First-principles data

* amorphous hafnium silicon aluminum oxide (Hf₀.₅₅Si₀.₂₆Al₀.₁₉O₁.₉₀₅): r2SCAN+rVV10 (remark: a learned potential made the glass) Cahill-Pohl minimum thermal conductivity at 300 K 0.93 W/(m K), Cahill-Pohl minimum thermal conductivity at high temperature 1.0 W/(m K), longitudinal speed of sound 4.90 km/s, transverse speed of sound 2.60 km/s
* Ca2Cu3Sb in R-3m: HISS+SOC calculated band gap 0.00 eV